Calculated properties

Task: estimate the r²SCAN+rVV10 result for glassy TiAlOx (Ti:Al = 51:49) (remark: a learned potential made the glass).
Answer: average Born dynamical charge of aluminum 3.17 e, average Born dynamical charge of oxygen -2.24 e and average Born dynamical charge of titanium 4.68 e

Task: estimate the r²SCAN+rVV10 result for glassy zirconium barium oxide (Ba/(Zr+Ba) = 0.14) (remark: a learned potential made the glass).
Answer: average Born dynamical charge of barium 2.89 e, average Born dynamical charge of oxygen -2.54 e and average Born dynamical charge of zirconium 5.01 e

Q: What does r²SCAN+rVV10 give for glassy Ga–Ge–Se (12 at.% Ga, 24 at.% Ge and 64 at.% Se) (remark: a learned potential made the glass)?
A: The average Born dynamical charge of gallium is 2.38 e, the average Born dynamical charge of germanium is 2.40 e and the average Born dynamical charge of selenium is -1.35 e.

Task: estimate the r²SCAN+rVV10 result for amorphous Hf55Mg40La5 oxide (remark: a learned potential made the glass).
Answer: average Born dynamical charge of hafnium 4.78 e, average Born dynamical charge of lanthanum 4.20 e, average Born dynamical charge of magnesium 2.09 e and average Born dynamical charge of oxygen -2.34 e

Task: estimate the r²SCAN+rVV10 result for glassy Al-O-N (N/(N+O) = 0.39) (remark: a learned potential made the glass).
Answer: average Born dynamical charge of aluminum 2.66 e, average Born dynamical charge of nitrogen -2.28 e and average Born dynamical charge of oxygen -2.00 e

Task: estimate the r²SCAN+rVV10 result for glassy B₀.₅N₀.₅:H (8 at.% H, mass density 2.595 g cm⁻³) (remark: a learned potential made the glass).
Answer: average Born dynamical charge of boron 2.10 e, average Born dynamical charge of hydrogen 0.31 e and average Born dynamical charge of nitrogen -2.14 e

Q: What does r²SCAN+rVV10 give for glassy SnZnInGeOx (Sn:Zn:In:Ge = 29:29:28:14) (remark: a learned potential made the glass)?
A: The average Born dynamical charge of germanium is 3.46 e, the average Born dynamical charge of indium is 3.28 e, the average Born dynamical charge of oxygen is -2.03 e, the average Born dynamical charge of tin is 3.97 e and the average Born dynamical charge of zinc is 2.19 e.

Q: What does r²SCAN+rVV10 give for glassy ZrTaAlOx (Zr:Ta:Al = 57:27:16) (remark: a learned potential made the glass)?
A: The average Born dynamical charge of aluminum is 3.14 e, the average Born dynamical charge of oxygen is -2.48 e, the average Born dynamical charge of tantalum is 5.97 e and the average Born dynamical charge of zirconium is 5.22 e.

Q: What does r²SCAN+rVV10 give for glassy GaSnZnOx (Ga:Sn:Zn = 39:34:27) (remark: a learned potential made the glass)?
A: The average Born dynamical charge of gallium is 3.05 e, the average Born dynamical charge of oxygen is -2.05 e, the average Born dynamical charge of tin is 4.02 e and the average Born dynamical charge of zinc is 2.19 e.

Task: estimate the r²SCAN+rVV10 result for amorphous Hf95Al5 oxide (remark: a learned potential made the glass).
Answer: average Born dynamical charge of aluminum 3.18 e, average Born dynamical charge of hafnium 4.96 e and average Born dynamical charge of oxygen -2.47 e